First-principles data

rhombohedral Co4NbTi3 in R-3m, no. 166
functional: DFT (r2SCAN)
remark: doubtful
average volume per atom: 13.7 A^3/atom